{"formula": "CsAcO2", "sg": "No. 166", "xc": "r2SCAN", "energy above the convex hull [meV/atom]": 0.0, "energy of cohesion [eV/atom]": 5.20, "calculated density [g/cm³]": 7.10, "formation enthalpy with spin-orbit coupling [eV/atom]": -2.730}
{"formula": "Na2PbF6", "sg": "No. 162", "xc": "r²SCAN+SOC", "magnitude of the valence-band spin splitting [meV]": 0.00, "valence-band spin-splitting constant [eV Å]": 0.00, "conduction-band spin splitting [meV]": 0.00, "spin-splitting coefficient α for conduction electrons [eV Å]": 0.00}